Computed values

When Ag<sub>8</sub>ZnGa<sub>6</sub> in R-3 is calculated with r2SCAN, the Drude plasma energy ħΩ_p is 4.39 eV, the RMS Fermi velocity is 7.08 ×10⁵ m/s, the ρ<sub>0λ</sub> product is 19.4 ×10⁻¹⁶ Ω m², the ħω_p,min is 4.07 eV, the maximum plasma frequency is 4.54 eV and the product of resistivity and electron mean free path along the most favourable axis is 18.6 ×10⁻¹⁶ Ω m².
We ran r2SCAN on CoSbP in P2<sub>1</sub>/c and found that its r2SCAN band gap without spin-orbit coupling is 0.19 eV.
We ran r2SCAN+rVV10 on TiAl(101) on YF3(010) (β-YF3 structure) (remark: this method failed a lab check: a work of adhesion's change between two substrates) and found that its separation work is 0.500 J/m², its interfacial work of adhesion (bounded above by 2γ of the metal) is 0.503 J/m² and its Young–Dupré contact angle is 139 deg.
When AgCd2AlSe4 in I-42m is calculated with r2SCAN+rVV10 shifted to the HSE06 gap, the computed absorption onset relative to the band gap is 0.13 eV, the energy at which direct absorption first reaches 10 per micrometre is 3.33 eV, the direct optical absorption coefficient α at λ = 589 nm is 2.6 per μm and the ideal solar cell efficiency η (thickness L = 0.5 μm, direct absorption) is 22.4 %.
When SrPrTc2O5N in I222 is calculated with HSE06 (remark: 4f levels left out), the computed VBM–CBM gap is 1.55 eV.
We ran SOGGA11 on W4SSe7 in P3m1 and found that its density of states N(E) averaged over approximately E<sub>F</sub> ± 0.4 eV is 0.477 states/eV per atom.
We ran r2SCAN on WAl<sub>14</sub> in P4<sub>2</sub>/mnm and found that its Drude plasma energy ħΩ_p is 4.16 eV, its RMS Fermi velocity is 5.01 ×10⁵ m/s, its ρ<sub>0λ</sub> product is 16.0 ×10⁻¹⁶ Ω m², its ħω_p,min is 3.80 eV, its maximum plasma frequency is 4.80 eV and its product of resistivity and electron mean free path along the most favourable axis is 12.0 ×10⁻¹⁶ Ω m².
When YNiP<sub>2</sub> in P4/nmm is calculated with r2SCAN, the Y 4d orbital occupancy per atom is 2.2, the Ni 3d orbital occupancy per atom is 8.9, the Ni 3d-band center vs. E<sub>F</sub> (occupied states) is -2.48 eV, the P 3p orbital occupancy per atom is 3.7 and the P 3p-band center vs. E<sub>F</sub> (occupied states) is -3.96 eV.
We ran r2SCAN+rVV10 on Tl2CeMgSe4 in P2/m and found that its n-type DOS effective mass is 27 m0, its effective density of states at the conduction band edge at room temperature is 3.6e+21 cm^-3, its energy difference between the first and second conduction bands is 0.00 eV, its m<sub>h</sub> is 0.69 m0, its hole DOS effective mass is 0.99 m0 and its effective density of states in the valence band at room temperature is 2.5e+19 cm^-3.
When BaAl<sub>2</sub>(P<sub>2</sub>O<sub>7</sub>)<sub>2</sub> in P-1 is calculated with r2SCAN, the Ba a-axis RMS displacement at 298 K is 0.123 Å, the root-mean-square displacement of barium atoms along b at 298 K is 0.080 Å, the u<sub>rms</sub> of Ba along c at 298 K is 0.135 Å, the Al a-axis RMS displacement at 298 K is 0.064 Å, the root-mean-square displacement of aluminum atoms along b at 298 K is 0.062 Å and the u<sub>rms</sub> of Al along c at 298 K is 0.067 Å.
We ran SevenNet-0 (machine-learned potential) on LiCdBiF<sub>6</sub> in P3 and found that its lowest Γ-point phonon frequency excluding acoustic modes (imaginary reported as negative) is 56.27 cm⁻¹.
We ran r2SCAN on Ta<sub>6</sub>Zn<sub>2</sub>AlIn<sub>3</sub> in I4mm and found that its D<sub>calc</sub> is 12.45 g/cm³, its average nearest-neighbor distance ⟨d<sub>NN</sub>⟩ is 2.836 Å, its lattice parameter along the a axis is 4.091 Å, its unit-cell edge length c is 25.32 Å and its average distance from the Ta site to its 12 nearest neighbors is 2.925 Å.